crystal & space group & theory & remark & result \\
\hline
Sn$_{2}$Si$_{3}$GeN$_{8}$ & Pm & r²SCAN & - & conventional cell volume (14 atoms) 174.3 Å³; volume per atom 12.45 Å³ \\
TiNiAl2 & P3m1 & r²SCAN & - & volume of the unit cell 57.59 Å³; number of atoms in the cell 4; volume per atom 14.40 Å³ \\
Mn$_{2}$CoAl & F$\bar{4}$3m & HSE06 & doubtful: the run may have ended in a false, metastable or unconverged electronic or spin state & unit cell volume 211.5 Å³; number of atoms in the cell 16 \\
CrNb9 & P4/mmm & SevenNet-l3i5 (machine-learned potential) & - & unit-cell volume 177.0 Å³; number of formula units Z 1; volume per atom 17.70 Å³ \\
Ti$_{2}$Nb$_{4}$Mo$_{8}$AlAg & C2/m & PBEsol & - & unit cell volume 507.2 Å³; number of formula units Z 2 \\
Li$_{2}$CdPb & Fm$\bar{3}$m & r²SCAN & - & conventional cell volume (16 atoms) 314.1 Å³ \\
Sr2ZnN2 & I4/mmm & PBEsol & - & unit cell volume 186.1 Å³; number of atoms in the cell 10 \\
TaSi & Fm$\bar{3}$m & PBE & - & cell volume V (8 atoms) 136.5 Å³ \\
CaMg2N2 & P-3m1 & r2SCAN+rVV10 & - & unit cell volume 64.90 Å³; number of formula units Z 1 \\
C15 ZrZn2 & Fd-3m & rev-vdW-DF2 & - & unit cell volume (24 atoms) 396.2 Å³; volume per atom 16.51 Å³ \\
LiBa$_{3}$SrBi$_{3}$O$_{12}$ & R$\bar{3}$m & PBEsol & - & volume of the conventional unit cell (hexagonal axes, Z = 3) 901.0 Å³ \\
LiAlO$_{2}$ & R$\bar{3}$m & PBEsol & - & unit cell volume (hexagonal axes, 12 atoms) 117.4 Å³ \\
Ga5P3Te3 & Pmm2 & r2SCAN+rVV10 & - & conventional cell volume 269.4 Å³; number of atoms in the cell 11 \\
Cs$_{2}$CuAcCl$_{6}$ & Fm$\bar{3}$m & r2SCAN+rVV10 & - & unit cell volume 1229 Å³; number of formula units Z 4 \\
SrPtGe$_{2}$ & R$\bar{3}$m & MACE-MPA-0 (machine-learned potential) & - & unit cell volume (hexagonal axes) 267.3 Å³; number of formula units Z 3 \\
GaNbO$_{4}$ & I$\bar{4}$ & PET-OMat-S (machine-learned potential) & - & unit cell volume (Z = 2) 310.4 Å³ \\
Sr$_{2}$Sc$_{2}$O$_{5}$ & Immm & r²SCAN & - & volume of the conventional unit cell (36 atoms) 486.4 Å³ \\
CsCuTe & P63/mmc & BEEF-vdW & - & cell volume V 214.6 Å³; number of atoms in the cell 6; volume per atom 35.77 Å³ \\
Hf$_{3}$Nb$_{2}$Pt & Cmmm & PBEsol & - & cell volume V (Z = 2) 223.3 Å³ \\
Tl$_{2}$ThAs$_{2}$O$_{6}$ & C2/m & r2SCAN+rVV10 & - & conventional cell volume (22 atoms) 429.2 Å³ \\
CS2 & R-3c & HSE06+D3(BJ) & - & conventional cell volume (hexagonal axes) 1874 Å³; number of formula units Z 24 \\
Mg$_{3}$Al$_{2}$Se$_{6}$ & R3 & rSCAN & - & volume of the conventional unit cell (hexagonal axes) 869.9 Å³; number of formula units Z 3 \\
Gd$_{2}$Ni$_{8}$P & Amm2 & r²SCAN & - & volume of the conventional unit cell (22 atoms) 301.4 Å³ \\
Cs$_{2}$GaH$_{4}$Cl & P4/mmm & PET-MAD-S 1.6+D3(BJ) (machine-learned potential) & - & unit cell volume 215.2 Å³; number of atoms in the cell 8; volume per atom 26.90 Å³ \\